First-principles data

Task: estimate the DFT-PBEsol result for RuCuAl4 in R-3m.
Answer: volume of the conventional unit cell (hexagonal axes) 293.1 Å³ and number of atoms in the cell 18

Task: estimate the DFT (LDA) result for ZrTaMo2 in Fm-3m.
Answer: unit cell volume (16 atoms) 266.3 Å³ and volume per atom 16.65 Å³

Task: estimate the DFT-r2SCAN result for ScIrGa in Cmcm.
Answer: unit-cell volume (12 atoms) 204.8 Å³

Task: estimate the DFT-HSE06 result for Mn2Fe3Cr(PO4)6 in P1.
Answer: volume of the unit cell (36 atoms) 424.4 Å³

Q: What does SevenNet-l3i5 (machine-learned potential) give for BaTa2S6 in P-31m?
A: The cell volume V is 239.8 Å³ and the number of atoms in the cell is 9.

Task: estimate the MACE-MPA-0 (machine-learned potential) result for TaWIr3Cu in R3m.
Answer: volume of the conventional unit cell (hexagonal axes, Z = 3) 272.2 Å³

Q: What does SCAN give for B1 magnesium selenide?
A: The volume of the conventional unit cell (Z = 4) is 162.4 Å³.

Q: What does DFT-PBE give for TaBe3 in R-3m?
A: The conventional cell volume (hexagonal axes, 36 atoms) is 375.8 Å³ and the volume per atom is 10.44 Å³.

Task: estimate the DFT-PBEsol result for Ba2SiSe3S2 in Cm.
Answer: unit cell volume 454.1 Å³ and number of formula units Z 2

Task: estimate the DFT-r2SCAN result for CaAu2Al in R-3m.
Answer: volume of the unit cell (hexagonal axes) 260.0 Å³ and number of formula units Z 3

Q: What does DFT-PBE give for ordered Hf0.5Zr0.5NF in P-4m2?
A: The cell volume V is 69.56 Å³, the number of atoms in the cell is 6 and the volume per atom is 11.59 Å³.

Q: What does SevenNet-l3i5 (machine-learned potential) give for Zr2TiMg3 in P4/mmm (remark: doubtful: it relaxed to a cell whose proportions differ from the given one's by over 8%)?
A: The cell volume V (Z = 1) is 125.6 Å³.

Q: What does DFT-r2SCAN give for TiSnO3 in I4/m?
A: The unit cell volume is 575.6 Å³, the number of formula units Z is 8 and the volume per atom is 14.39 Å³.

Q: What does PET-OMAD-S (machine-learned potential) give for Ba2P in Fd-3m?
A: The unit cell volume (48 atoms) is 2247 Å³.

Q: What does DFT (LDA) give for rutile (titanium(IV) oxide)?
A: The cell volume (Z = 2) is 60.35 Å³ and the volume per atom is 10.06 Å³.

Task: estimate the PET-OMAD-S (machine-learned potential) result for CSi5 in I-4m2.
Answer: cell volume V 196.1 Å³ and number of formula units Z 2

Q: What does DFT-PBEsol give for RbRhS2 in R-3m?
A: The volume of the unit cell (hexagonal axes) is 244.7 Å³ and the number of formula units Z is 3.

Task: estimate the SevenNet-0 (machine-learned potential) result for Au2CuPbTe4 in Fmm2.
Answer: unit cell volume 1047 Å³ and number of formula units Z 4

Task: estimate the Stillinger-Weber (force field) result for CdHg2S3 in P3m1.
Answer: volume of the conventional unit cell 150.2 Å³ and number of atoms in the cell 6

Q: What does DFT-r2SCAN give for SrCrMoO7 in C2/m?
A: The unit cell volume is 678.0 Å³ and the number of formula units Z is 4.

Task: estimate the r2SCANh result for Cs2GaTaSe4S in C2.
Answer: unit cell volume 1185 Å³, number of atoms in the cell 36 and volume per atom 32.92 Å³

Task: estimate the DFT-PBEsol result for Rh2O3(II)-type diiron trioxide (remark: doubtful).
Answer: volume of the conventional unit cell 163.5 Å³, number of formula units Z 4 and volume per atom 8.173 Å³

Task: estimate the SevenNet-0 (machine-learned potential) result for Y3NiGa3Sn2 in P-62m.
Answer: volume of the conventional unit cell (Z = 1) 193.9 Å³

Task: estimate the DFT-PBEsol result for zinc-blende vanadium(III) nitride in F-43m.
Answer: unit cell volume 84.22 Å³ and number of atoms in the cell 8

Task: estimate the PBEsol+SOC result for rock-salt zinc telluride in Fm-3m.
Answer: unit-cell volume (8 atoms) 181.7 Å³ and volume per atom 22.71 Å³

Task: estimate the optPBE-vdW result for Mo2PtRh in I4/mmm.
Answer: cell volume V 121.7 Å³ and number of atoms in the cell 8

Task: estimate the DFT-HSE06 result for Hg3Zn3S4Se2 in P3m1.
Answer: volume of the conventional unit cell (12 atoms) 288.0 Å³ and volume per atom 24.00 Å³

Q: What does PET-MAD-S 1.6 (machine-learned potential) give for ScVSi2 in Pmc21?
A: The unit cell volume is 122.2 Å³ and the number of atoms in the cell is 8.

Q: What does DFT-HSE06 give for Sr4ZnS5 in I4/mmm?
A: The unit cell volume is 512.3 Å³, the number of formula units Z is 2 and the volume per atom is 25.61 Å³.

Task: estimate the SevenNet-0 (machine-learned potential) result for CsDyO2 in R-3m.
Answer: volume of the unit cell (hexagonal axes) 226.1 Å³ and number of formula units Z 3

Q: What does r2SCAN-L give for MgPtAl5 in P4/mmm?
A: The unit-cell volume is 119.6 Å³, the number of formula units Z is 1 and the volume per atom is 17.08 Å³.

Q: What does DFT (LDA) give for Zr3C2P in P63/mmc?
A: The volume of the conventional unit cell (12 atoms) is 171.2 Å³.